Calculated properties

| Formula | Symmetry | Case | Method | Remark | Result |
|---|---|---|---|---|---|
| Co2AlB2 | Cmmm | - | r²SCAN | - | ħω_p (intraband, unscreened) 3.69 eV; α_s (opaque sample) 50 %; VLT (10 nm film) 39 %; average imaginary part of the interband relative permittivity (800–2500 nm) 26 |
| MgScCuSn | F-43m | - | HISS | - | computed band gap 0.00 eV |
| NbZn4 | R-3m | on the lattice of NbAu4 | HSE06 | - | electronic density of states near the Fermi level (within about 0.2 eV) 0.526 states/eV per atom |
| In3GaSb4 | I-42m | - | r2SCAN+rVV10 | - | shear modulus μ 24.9 GPa; Young's modulus of elasticity 63.7 GPa; Poisson's ratio 0.28; crystal density 5.67 g cm⁻³; inverse volume compressibility 48.1 GPa; universal anisotropy 0.55 |
| Bi3SbSTe5 | Cm | neutral Te vacancy defect (v_Te) (site 3 of 5), 30-atom cell, from the pure elements | LDA | - | E_form 1.60 eV |
| Ca2Zn2Ga3 | C2/m | - | r²SCAN | - | absorptive part of the interband relative permittivity at 0.5 eV 61; absorptive part of the interband relative permittivity at 0.75 eV 38; absorptive part of the interband relative permittivity at 1 eV 30; absorptive part of the interband relative permittivity at 1.25 eV 24; absorptive part of the interband relative permittivity at 1.5 eV 26; absorptive part of the interband relative permittivity at 2 eV 23 |
| Li4BaBi2 | R-3m | - | PBEsol | - | cell volume per atom 25.2 A^3/atom |
| Sc5Al2 | R-3m | - | r²SCAN | - | distance between the nearest scandium and aluminum atoms 2.85 Å |
| Na2CeNpS4 | P2/m | - | r²SCAN | - | size of the spin moment per cerium atom with spin-orbit interaction included 0.98 μB; size of the spin moment per neptunium atom with spin-orbit interaction included 3.48 μB |
| Ca3Bi2Te6 | R-3m | at 300 K | r2SCAN+rVV10 | - | cubic anharmonic force as a percentage of the harmonic force at classical thermal displacements 22; four-phonon scattering as a percentage of all scattering of heat-carrying phonons 9; percentage of lattice thermal conductivity from wave-like tunnelling 9 |
| SrCuF6 | R-3m | - | PBEsol | doubtful | electronic density of states near the Fermi level (within about 0.2 eV) 0.332 states/eV per atom; largest single-site spin moment (m_max) 0.512 μB |
| Fe3Ni2 | P4/mmm | - | r²SCAN | - | free-carrier plasma frequency 6.80 eV; rms Fermi velocity ⟨v_F²⟩^(1/2) 5.46 ×10⁵ m/s; ρλ 7.39 ×10⁻¹⁶ Ω m²; lowest plasma frequency ω_p 6.48 eV; highest plasma frequency ω_p in any direction 6.95 eV; resistivity–mean free path product along the best axis 6.22 ×10⁻¹⁶ Ω m² |